## Ca3Ni2Ga9 [Immm]
r2SCAN results
energy above hull: 60 meV/atom
cohesive energy: 3.41 eV/atom
states at Fermi level: 0.35 per eV per atom
unenhanced Sommerfeld coefficient: 11.3 mJ/(mol K²)
density: 5.81 g/cm³

## TiCrNi14 [P4/mmm]
r2SCAN results
energy above hull: 37 meV/atom
cohesive energy: 4.66 eV/atom
states at Fermi level: 1.17 per eV per atom
unenhanced Sommerfeld coefficient: 44.3 mJ/(mol K²)
density: 8.79 g/cm³

## NbIr3 [P6_3/mmc]
PBEsol+DMFT results
electronic heat capacity coefficient γ: 3.308 mJ/(mol K²)

## Zr3ZnN [Pm-3m]
r2SCAN results
energy above hull: 108 meV/atom
cohesive energy: 5.57 eV/atom
states at Fermi level: 0.45 per eV per atom
unenhanced Sommerfeld coefficient: 5.25 mJ/(mol K²)
density: 6.72 g/cm³

## Ti2NbTl [Cmcm], double counting: fixed, bands: pbesol, kelvin: 600
PBEsol+DMFT at 600 K with a fixed double counting results
magnetic ions' share of the states at the poorer edge of the gap by DMFT, taken as 0 if there is no gap or a wide band sets it: 0.00 %
electronic heat capacity coefficient by DMFT: 11.96 mJ/(mol K²)

## YZnNiGe2 [F222]
PBEsol+DMFT results
electronic heat capacity coefficient γ: 2.955 mJ/(mol K²)

## Au3SiBi [Imma]
r2SCAN results
energy above hull: 43 meV/atom
cohesive energy: 3.41 eV/atom
states at Fermi level: 0.27 per eV per atom
unenhanced Sommerfeld coefficient: 3.25 mJ/(mol K²)
density: 13.08 g/cm³
formation energy with spin-orbit coupling: 0.035 eV/atom

## TbMn2Si2 [I4/mmm]
r2SCAN results
energy above hull: 0.0 meV/atom
states at Fermi level: 0.62 per eV per atom
unenhanced Sommerfeld coefficient: 7.25 mJ/(mol K²)
density: 6.49 g/cm³
net moment without 4f moments: 0.00 μB per formula unit